Computed values

formula	symmetry	theory	result
monoclinic Hf<sub>2</sub>Pd<sub>3</sub>Zn<sub>2</sub>	C2/m	r²SCAN	elastic constant C<sub>44</sub> 23.1 GPa; elastic constant C<sub>55</sub> 54.1 GPa; elastic constant C<sub>66</sub> 37.9 GPa; elastic constant C<sub>15</sub> -6.4 GPa; elastic constant C<sub>25</sub> -15.6 GPa; elastic constant C<sub>35</sub> -15.1 GPa
monoclinic Ti<sub>7</sub>Ga<sub>3</sub>	C2/m	r²SCAN	elastic constant C<sub>11</sub> 194 GPa; elastic constant C<sub>12</sub> 90.1 GPa; elastic constant C<sub>13</sub> 40.5 GPa; elastic constant C<sub>22</sub> 136 GPa; elastic constant C<sub>23</sub> 103 GPa; elastic constant C<sub>33</sub> 193 GPa
orthorhombic TlInI<sub>2</sub>	Amm2	r2SCAN+rVV10	elastic constant C<sub>44</sub> 7.6 GPa; elastic constant C<sub>55</sub> 7.8 GPa; elastic constant C<sub>66</sub> 21.9 GPa
monoclinic K<sub>4</sub>GeO<sub>3</sub>(NH<sub>2</sub>)<sub>2</sub>	P2<sub>1</sub>/c	r²SCAN	elastic constant C<sub>11</sub> 41.9 GPa; elastic constant C<sub>12</sub> 21.5 GPa; elastic constant C<sub>13</sub> 19.8 GPa; elastic constant C<sub>22</sub> 37.9 GPa; elastic constant C<sub>23</sub> 14.2 GPa; elastic constant C<sub>33</sub> 50.6 GPa
monoclinic Mn<sub>2</sub>Ni<sub>3</sub>Pt<sub>2</sub>	C2/m	r²SCAN	elastic constant C<sub>11</sub> 291 GPa; elastic constant C<sub>12</sub> 146 GPa; elastic constant C<sub>13</sub> 113 GPa; elastic constant C<sub>22</sub> 234 GPa; elastic constant C<sub>23</sub> 148 GPa; elastic constant C<sub>33</sub> 279 GPa
trigonal Sc<sub>3</sub>ZnGa<sub>2</sub>	P-3m1	r²SCAN	elastic constant C<sub>11</sub> 174 GPa; elastic constant C<sub>12</sub> 50.7 GPa; elastic constant C<sub>13</sub> 30.0 GPa; elastic constant C<sub>33</sub> 194 GPa; elastic constant C<sub>44</sub> 40.1 GPa; elastic constant C<sub>14</sub> -29.1 GPa
orthorhombic TiOF<sub>2</sub>	C222<sub>1</sub>	r2SCAN+rVV10	elastic constant C<sub>44</sub> 33.1 GPa; elastic constant C<sub>55</sub> 86.7 GPa; elastic constant C<sub>66</sub> 22.1 GPa
hexagonal HoRhIn	P-62m	r²SCAN	elastic constant C<sub>11</sub> 149 GPa; elastic constant C<sub>12</sub> 97.9 GPa; elastic constant C<sub>13</sub> 93.2 GPa; elastic constant C<sub>33</sub> 127 GPa; elastic constant C<sub>44</sub> 46.2 GPa
rhombohedral FeScF<sub>6</sub>	R-3	r2SCAN+U	elastic constant C<sub>11</sub> 50.6 GPa; elastic constant C<sub>12</sub> -27.7 GPa; elastic constant C<sub>13</sub> 15.9 GPa; elastic constant C<sub>33</sub> 82.1 GPa; elastic constant C<sub>44</sub> 44.1 GPa; elastic constant C<sub>14</sub> -22.2 GPa
ThCN	C2/m	r²SCAN	elastic constant C<sub>44</sub> 16.6 GPa; elastic constant C<sub>55</sub> 35.2 GPa; elastic constant C<sub>66</sub> 54.6 GPa; elastic constant C<sub>15</sub> -0.3 GPa; elastic constant C<sub>25</sub> -24.5 GPa; elastic constant C<sub>35</sub> -29.2 GPa
hexagonal Ti<sub>4</sub>N<sub>3</sub>S	P6<sub>3</sub>/mmc	r²SCAN	elastic constant C<sub>11</sub> 439 GPa; elastic constant C<sub>12</sub> 127 GPa; elastic constant C<sub>13</sub> 151 GPa; elastic constant C<sub>33</sub> 433 GPa; elastic constant C<sub>44</sub> 184 GPa
triclinic AuPS<sub>4</sub>	P-1	r2SCAN+rVV10	elastic constant C<sub>11</sub> 25.1 GPa; elastic constant C<sub>12</sub> 12.8 GPa; elastic constant C<sub>13</sub> 13.7 GPa; elastic constant C<sub>22</sub> 37.1 GPa; elastic constant C<sub>23</sub> 21.3 GPa; elastic constant C<sub>33</sub> 34.2 GPa
triclinic ZnIn<sub>2</sub>VO<sub>6</sub>	P1	r2SCAN+U	elastic constant C<sub>24</sub> -23.4 GPa; elastic constant C<sub>25</sub> 17.8 GPa; elastic constant C<sub>26</sub> -0.3 GPa; elastic constant C<sub>34</sub> -10.1 GPa; elastic constant C<sub>35</sub> 23.3 GPa; elastic constant C<sub>36</sub> -2.0 GPa
orthorhombic Sr<sub>2</sub>ZnBi<sub>2</sub>	Cmc2<sub>1</sub>	r2SCAN+rVV10	elastic constant C<sub>11</sub> 78.1 GPa; elastic constant C<sub>12</sub> 27.4 GPa; elastic constant C<sub>13</sub> 24.9 GPa; elastic constant C<sub>22</sub> 59.7 GPa; elastic constant C<sub>23</sub> 23.9 GPa; elastic constant C<sub>33</sub> 33.4 GPa
triclinic Ag(PF<sub>6</sub>)<sub>2</sub>	P-1	r2SCAN+rVV10	elastic constant C<sub>11</sub> 29.2 GPa; elastic constant C<sub>12</sub> 12.3 GPa; elastic constant C<sub>13</sub> 17.2 GPa; elastic constant C<sub>22</sub> 59.4 GPa; elastic constant C<sub>23</sub> 16.2 GPa; elastic constant C<sub>33</sub> 39.3 GPa
Li2AgIn	F-43m	r²SCAN	elastic constant C<sub>11</sub> 59.1 GPa; elastic constant C<sub>12</sub> 43.4 GPa; elastic constant C<sub>44</sub> 39.3 GPa
rhombohedral Zn<sub>2</sub>TiWO<sub>6</sub>	R3	r2SCAN+U	elastic constant C<sub>15</sub> -16.2 GPa
monoclinic MgCd(NO<sub>2</sub>)<sub>4</sub>·2H<sub>2</sub>O	C2/c	r²SCAN	elastic constant C<sub>46</sub> 0.7 GPa
MoZn6	Fm-3m	r²SCAN	elastic constant C<sub>11</sub> 147 GPa; elastic constant C<sub>12</sub> 89.4 GPa; elastic constant C<sub>44</sub> 76.2 GPa
tetragonal LaIrC	P4<sub>2</sub>/mmc	r²SCAN	elastic constant C<sub>11</sub> 407 GPa; elastic constant C<sub>12</sub> 52.2 GPa; elastic constant C<sub>13</sub> 68.0 GPa; elastic constant C<sub>33</sub> 179 GPa; elastic constant C<sub>44</sub> 23.9 GPa; elastic constant C<sub>66</sub> 14.1 GPa
orthorhombic Ti<sub>2</sub>TaGe<sub>6</sub>	C222	r²SCAN	elastic constant C<sub>11</sub> 284 GPa; elastic constant C<sub>12</sub> 51.0 GPa; elastic constant C<sub>13</sub> 59.7 GPa; elastic constant C<sub>22</sub> 286 GPa; elastic constant C<sub>23</sub> 54.8 GPa; elastic constant C<sub>33</sub> 359 GPa
rhombohedral EuCo<sub>2</sub>(AsO<sub>4</sub>)<sub>2</sub>	R-3	r2SCAN+U	elastic constant C<sub>11</sub> 180 GPa; elastic constant C<sub>12</sub> 82.3 GPa; elastic constant C<sub>13</sub> 45.5 GPa; elastic constant C<sub>33</sub> 71.1 GPa; elastic constant C<sub>44</sub> 43.0 GPa; elastic constant C<sub>14</sub> -5.9 GPa
tetragonal WMo<sub>14</sub>Cr	P4/mmm	r²SCAN	elastic constant C<sub>11</sub> 480 GPa; elastic constant C<sub>12</sub> 151 GPa; elastic constant C<sub>13</sub> 151 GPa; elastic constant C<sub>33</sub> 480 GPa; elastic constant C<sub>44</sub> 106 GPa; elastic constant C<sub>66</sub> 105 GPa
elpasolite Cs<sub>2</sub>KScCl<sub>6</sub>	-	r2SCAN+rVV10	elastic constant C<sub>11</sub> 53.9 GPa; elastic constant C<sub>12</sub> 7.4 GPa; elastic constant C<sub>44</sub> 6.3 GPa
tetragonal V<sub>5</sub>Sb<sub>4</sub>	I4/m	r²SCAN	elastic constant C<sub>16</sub> 3.9 GPa
tetragonal BeCdSi<sub>2</sub>As<sub>4</sub>	I-4	r²SCAN	elastic constant C<sub>11</sub> 119 GPa; elastic constant C<sub>12</sub> 50.9 GPa; elastic constant C<sub>13</sub> 54.5 GPa; elastic constant C<sub>33</sub> 118 GPa; elastic constant C<sub>44</sub> 58.8 GPa; elastic constant C<sub>66</sub> 56.7 GPa
monoclinic Ti<sub>5</sub>NbN<sub>6</sub>	C2/m	r²SCAN	elastic constant C<sub>11</sub> 547 GPa; elastic constant C<sub>12</sub> 166 GPa; elastic constant C<sub>13</sub> 191 GPa; elastic constant C<sub>22</sub> 544 GPa; elastic constant C<sub>23</sub> 193 GPa; elastic constant C<sub>33</sub> 518 GPa
orthorhombic Y<sub>7</sub>Ir<sub>2</sub>Se<sub>2</sub>	Imm2	r²SCAN	elastic constant C<sub>44</sub> 28.9 GPa; elastic constant C<sub>55</sub> 45.0 GPa; elastic constant C<sub>66</sub> 45.6 GPa
monoclinic Mg<sub>3</sub>Hf<sub>2</sub>ZrN<sub>6</sub>	C2/m	r²SCAN	elastic constant C<sub>44</sub> 104 GPa; elastic constant C<sub>55</sub> 104 GPa; elastic constant C<sub>66</sub> 181 GPa; elastic constant C<sub>15</sub> 35.2 GPa; elastic constant C<sub>25</sub> -35.1 GPa; elastic constant C<sub>35</sub> 0.1 GPa
monoclinic YPd<sub>4</sub>Sn<sub>3</sub>	Pm	r²SCAN	elastic constant C<sub>11</sub> 138 GPa; elastic constant C<sub>12</sub> 105 GPa; elastic constant C<sub>13</sub> 92.0 GPa; elastic constant C<sub>22</sub> 174 GPa; elastic constant C<sub>23</sub> 98.2 GPa; elastic constant C<sub>33</sub> 130 GPa
orthorhombic Ta<sub>3</sub>Mo	Pmma	r²SCAN	elastic constant C<sub>11</sub> 317 GPa; elastic constant C<sub>12</sub> 165 GPa; elastic constant C<sub>13</sub> 170 GPa; elastic constant C<sub>22</sub> 337 GPa; elastic constant C<sub>23</sub> 161 GPa; elastic constant C<sub>33</sub> 326 GPa
monoclinic C<sub>5</sub>H<sub>10</sub>N<sub>2</sub>O	Cc	r2SCAN+rVV10	elastic constant C<sub>46</sub> -0.5 GPa